{"formula": "Na₃PaNb₂N₆", "sg": "C2/m", "xc": "r2SCAN with spin–orbit coupling", "spin splitting ΔE_VB [meV]": 0.00, "valence-band spin-splitting constant [eV Å]": 0.00, "conduction band spin-splitting energy [meV]": 0.00, "SOC-induced spin-splitting parameter α (conduction band) [eV Å]": 0.00}
{"formula": "Au₃NbTe₄", "sg": "P4̄3m", "case": "Te self-interstitial (Teᵢ)", "xc": "HSE06", "(2+/0) transition level above the valence band [eV]": 0.15, "(2+/0) transition level below the conduction band [eV]": 1.43, "(0/-) acceptor level above the valence band [eV]": 0.87, "(0/-) acceptor level below the conduction band [eV]": 0.70}